First-principles data

hexagonal BaPtSb (space group P6_3/mmc, #194) was studied in r2SCAN+rVV10, where its real part of the dielectric function at 633 nm equals -2.8 and its imaginary part of the dielectric function at 633 nm equals 6.9.

monoclinic Zr4Rh (space group Cc, #9) was studied in r²SCAN, where its real part of the dielectric function at 633 nm equals -6.6 and its imaginary part of the dielectric function at 633 nm equals 27.

Within r²SCAN, orthorhombic TaNb2B4 (space group Immm, #71) is found to have a real part of the dielectric function at 633 nm of -0.24 and an imaginary part of the dielectric function at 633 nm of 18.

Within r²SCAN, tetragonal Mg2TaAl5 (space group I4/mmm, #139) is found to have a real part of the dielectric function at 633 nm of -2.6 and an imaginary part of the dielectric function at 633 nm of 36.

CuAu4Sn (space group Pmmm) was studied in r²SCAN, where its real part of the dielectric function at 633 nm equals -17 and its imaginary part of the dielectric function at 633 nm equals 16.

monoclinic Mg2Au6Sn (space group C2/m, #12) was studied in r²SCAN, where its real part of the dielectric function at 633 nm equals -15 and its imaginary part of the dielectric function at 633 nm equals 17.

cubic TiMn (space group Pm-3m, #221) was studied in r²SCAN, where its real part of the dielectric function at 633 nm equals 4.3 and its imaginary part of the dielectric function at 633 nm equals 14.

Within r²SCAN, PdPt2Cu5 (space group I4/mmm) is found to have a real part of the dielectric function at 633 nm of -12 and an imaginary part of the dielectric function at 633 nm of 20.

tetragonal NbPdBi (space group I4/mmm, #139) was studied in r²SCAN, where its real part of the dielectric function at 633 nm equals -2.1 and its imaginary part of the dielectric function at 633 nm equals 15.

Within r²SCAN, orthorhombic La3Ru2Ga7 (space group Cmmm, #65) is found to have a real part of the dielectric function at 633 nm of 8.1 and an imaginary part of the dielectric function at 633 nm of 20.

tetragonal La4PtAg3 (space group P4/mmm, #123) was studied in r²SCAN, where its real part of the dielectric function at 633 nm equals -0.40 and its imaginary part of the dielectric function at 633 nm equals 12.

Sc3Si5 (space group Fdd2) was studied in r²SCAN, where its real part of the dielectric function at 633 nm equals 3.6 and its imaginary part of the dielectric function at 633 nm equals 23.